DFT results

crystal  space group  theory  result
C8H14N2O7S2  P2/c  r²SCAN+rVV10  N 2p orbital occupancy per atom 3.2; occupied N 2p band centre relative to the VBM -4.09 eV; S 3p orbital occupancy per atom 3.9; occupied S 3p band centre relative to the VBM -2.71 eV
CsLaSeS  R3m  HSE06  calculated Eg 3.03 eV